DFT results

Y8Ge3AsS4 (R-3m); DFT (r2SCAN); interband part of Im ε(ω) at a photon energy of 0.5 eV: 3.2; interband part of Im ε(ω) at a photon energy of 0.75 eV: 5.1; interband part of Im ε(ω) at a photon energy of 1 eV: 6.5; interband part of Im ε(ω) at a photon energy of 1.25 eV: 9.5; interband part of Im ε(ω) at a photon energy of 1.5 eV: 11; interband part of Im ε(ω) at a photon energy of 2 eV: 9.4
hexagonal Al3 Ni2 Y1 (P6/mmm, No. 191); DFT (r2SCAN); interband part of Im ε(ω) at a photon energy of 0.5 eV: 76; interband part of Im ε(ω) at a photon energy of 0.75 eV: 24; interband part of Im ε(ω) at a photon energy of 1 eV: 13; interband part of Im ε(ω) at a photon energy of 1.25 eV: 11; interband part of Im ε(ω) at a photon energy of 1.5 eV: 12; interband part of Im ε(ω) at a photon energy of 2 eV: 14
tetragonal Ge1 Pd9 Ti2 (P4/mmm, No. 123); DFT (r2SCAN); interband part of Im ε(ω) at a photon energy of 0.5 eV: 17; interband part of Im ε(ω) at a photon energy of 0.75 eV: 65; interband part of Im ε(ω) at a photon energy of 1 eV: 45; interband part of Im ε(ω) at a photon energy of 1.25 eV: 45; interband part of Im ε(ω) at a photon energy of 1.5 eV: 49; interband part of Im ε(ω) at a photon energy of 2 eV: 40
orthorhombic Al11 Ge1 Zr4 (Pmmm, No. 47); DFT (r2SCAN); interband part of Im ε(ω) at a photon energy of 0.5 eV: 30; interband part of Im ε(ω) at a photon energy of 0.75 eV: 23; interband part of Im ε(ω) at a photon energy of 1 eV: 28; interband part of Im ε(ω) at a photon energy of 1.25 eV: 26; interband part of Im ε(ω) at a photon energy of 1.5 eV: 27; interband part of Im ε(ω) at a photon energy of 2 eV: 31